Computed values

Within DFT (PBEsol), SnSi5N8 [Pm] is found to have a harmonic mean of the directional hole effective masses of 1.257 m_0 and a median energy of optical transitions of 8.799 eV.
AuCuInGaTe2Se2 [P1] was studied in r2SCAN meta-GGA (remark: doubtful: the gap is so narrow that the bands may be inverted), where its harmonic mean of the directional hole effective masses equals 0.133 m_0.